DFT results

We ran r2SCAN on LiTiIr₂ [I4/mmm] (element: Ir) and found that its mean screening shift of the Ir 4f7/2 core level is 0.23 eV.